Calculated properties

With r2SCAN+rVV10, we obtain for NpLiI₆ (space group P-31m) a nearest neighbours (Np–I) of 2.93 Å and a nearest neighbours (Li–I) of 2.94 Å.